Q: What does vdW-DF-cx give for PbSe2Zn (P3m1, No. 156)?
A: The conventional cell volume is 117.1 Å³, the number of atoms in the cell is 4 and the volume per atom is 29.28 Å³.